DFT results

cubic Pt₂TiMg₃ (No. 227) / r2SCAN meta-GGA / states at the Fermi level per eV per atom of its element (Ti 3d) 1.20 / states at the Fermi level per eV per atom of its element (Pt 5d) 0.20
hexagonal ordered CaAs₀.₅P₀.₅ (No. 187) / r2SCAN+rVV10 / shear modulus 35.6 GPa / Young's modulus 87.1 GPa / Poisson ratio 0.22 / density 3.10 g/cm³ / hydrostatic bulk modulus 51.7 GPa / universal anisotropy index 0.09
hexagonal Al₃Cu₂Mg₉Si₇ (No. 174) / r2SCAN meta-GGA / colour CIELAB (L*) 78 / colour CIELAB (a*) 1 / colour CIELAB (b*) -6 / colour CIELAB (C*) 6
tetragonal Y₂NBi (No. 129), +2.25% shear strain between [100] and [001] / HSE06 hybrid DFT / theoretical band gap 0.0 eV
tetragonal Ir₆CrMo (No. 123) / r2SCAN meta-GGA / sizes of spin moments (with spin-orbit coupling, Mo) 0.31 μB / sizes of spin moments (with spin-orbit coupling, Cr) 2.64 μB / net spin moment (with spin-orbit coupling) 2.26 μB per formula unit
tetragonal Hg₃Ca₄Sb (No. 139) / r2SCAN meta-GGA / plasma frequency 3.71 eV / rms Fermi velocity 6.73 ×10⁵ m/s / resistivity times mean free path 27.2 ×10⁻¹⁶ Ω m² / lowest plasma frequency 3.66 eV / highest plasma frequency 3.82 eV / resistivity times mean free path along best axis 25.6 ×10⁻¹⁶ Ω m²
orthorhombic Zn₂PN₃ (No. 36), P 2p3/2 core level / HSE06 hybrid DFT / binding energy from the valence band top 130.76 eV
cubic GaCoMn₂ (No. 216) / HSE06 hybrid DFT (remark: doubtful: the run may have ended in a false, metastable or unconverged electronic or spin state; without LO-TO splitting) / highest zone-center phonon 243 cm⁻¹
monoclinic MgTlKBr₄ (No. 11) / r2SCAN+rVV10 / theoretical least direct gap 4.66 eV / theoretical band gap with spin-orbit coupling 4.17 eV
monoclinic Rh₆Ni₂Mo (No. 12) / r2SCAN meta-GGA / magnetisation 0.14 T / spin polarisation at Fermi level -3 %
YAu2(SO4)4 (C2/m) / HSE06 hybrid DFT / sizes of the largest moments within atomic spheres (Au) 0.55 μB
rhombohedral UY₃Cs₄Se₈ (No. 166) / r2SCAN+rVV10 / mean Bader basin volume (Cs) 37.0 Å³ / mean Bader basin volume (Y) 15.6 Å³ / mean Bader basin volume (U) 22.7 Å³ / mean Bader basin volume (Se) 37.8 Å³
orthorhombic ordered Cd₀.₅Hg₀.₅S₀.₅Se₀.₅ (No. 25) / PET-MAD-S 1.6 (machine-learned potential) / mean lattice thermal conductivity at 300 K 0.770 W/(m K) / mean lattice thermal conductivity at 300 K with a single isotope of each element 0.775 W/(m K)
triclinic PbK₄O₄ (No. 2) / r2SCAN meta-GGA / strongest infrared line 497 cm-1 / strongest infrared line's intensity 502 km/mol / total infrared intensity 3028 km/mol / highest polar longitudinal frequency 582 cm-1
tetragonal Ga₂RuTi₂ (No. 127) / r2SCAN meta-GGA / colour CIELAB (L*) 80 / colour CIELAB (a*) 0.00 / colour CIELAB (b*) -1 / colour CIELAB (C*) 1
monoclinic Y₁₃Gd₃O₂₄ (0 0 1) (No. 5), O termination above YO, from the bulk band edges / HSE06 hybrid DFT / surface ionization energy 5.9 eV
rhombohedral ZnHg₂SnTe₄ (No. 160) / PET-MAD-S 1.6 (machine-learned potential) / volume 28 Å³ per atom
monoclinic ThKSb₂Se₆ (No. 14) / HSE06 hybrid DFT / theoretical least direct gap 1.51 eV / theoretical band gap with spin-orbit coupling 1.09 eV / theoretical least direct gap with spin-orbit coupling 1.47 eV
triclinic CuBiAg₂F₈ (No. 2) / r2SCAN+U / magnetic moment 0.0 μB per atom
SrPd2Ag2Al (Cmmm) / r2SCAN meta-GGA / quadrupole coupling size (Pd) 130 MHz / highest NQR line (Pd) 35.8 MHz / field gradient Vzz (Ag) -11.0 ×10²¹ V/m² / field gradient's asymmetry (Ag) 0.05 / field gradient Vzz (Al) -2.28 ×10²¹ V/m² / field gradient's asymmetry (Al) 0.95
rhombohedral Mo₃LiCs₂F₁₂ (No. 166) / r2SCAN+U / site moments (Mo) 1.68 μB
NaV2O5 (Pmmn) / r2SCAN meta-GGA / magnetic moment 0.0 μB per atom
TmCu2Si2 (I4/mmm) / r2SCAN meta-GGA / absorption of a small sphere in water (400 to 700 nm) 15 μm²/μm³ / absorption of a small sphere in water (700 to 1350 nm) 6.3 μm²/μm³
triclinic BiHgNaBr₃Cl₃ (No. 1) / r2SCAN meta-GGA / density 4.336 g/cm³ / lattice constant a 6.816 Å / mean distance from the Na site to its 6 nearest neighbours 2.931 Å
trigonal TiCrAsO₆ (No. 163) / r2SCAN+U / field gradient Vzz (O) 10.1 ×10²¹ V/m² / field gradient's asymmetry (O) 0.78 / quadrupole coupling size (O) 6.26 MHz / highest NQR line (O) 1.72 MHz
rhombohedral AgRh₂NiSc₄ (No. 166) / r2SCAN meta-GGA / states at the Fermi level 0.58 per eV per atom
orthorhombic MoTiZr (No. 74) / r2SCAN meta-GGA / volume 18 Å³ per atom
monoclinic UHgCs₂Cl₆ (No. 11) / r2SCAN+rVV10 / electrons per atom (filled shells, Cs 5p) 6.0 / band centre from the valence band top (filled shells, Cs 5p) -8.11 eV / electrons per atom (filled shells, Hg 5d) 10 / band centre from the valence band top (filled shells, Hg 5d) -5.01 eV / electrons per atom (filled shells, U 6d) 2.2 / electrons per atom (filled shells, U 5f) 2.8
L12 SnPd₃ / r2SCAN meta-GGA / density 11.35 g/cm³ / energy above competing phases -41 meV/atom / cohesive energy 4.39 eV/atom / states at Fermi level 0.21 per eV per atom
tetragonal HfGaS (No. 129) / r2SCAN meta-GGA / electrons per atom (filled shells, Ga 4s) 1.0 / band centre from the Fermi level (filled shells, Ga 4s) -6.43 eV / electrons per atom (filled shells, Ga 4p) 2.2 / band centre from the Fermi level (filled shells, Ga 4p) -3.10 eV / electrons per atom (filled shells, Hf 5d) 2.9 / electrons per atom (filled shells, S 3p) 4.6
monoclinic Ni₃La₇Ca₂N₉ (0 0 1) (No. 12) / r2SCAN meta-GGA / surface energy 0.9 J/m²
clinopyroxene CoCaSi₂O₆ / r2SCAN+U / vibrational free energy (50 K) 86 meV/atom / vibrational free energy (100 K) 85 meV/atom / vibrational free energy (200 K) 78 meV/atom / vibrational free energy (298 K) 65 meV/atom / vibrational free energy (600 K) -6 meV/atom / vibrational free energy (1000 K) -154 meV/atom